formula; symmetry; theory; result
AlCu5NiKAs2; R3m, #160; r²SCAN; "G-modulus 30 GPa; tensile modulus 79 GPa"
Mn6TeO12; R-3; HSE; computed smallest direct gap 3.21 eV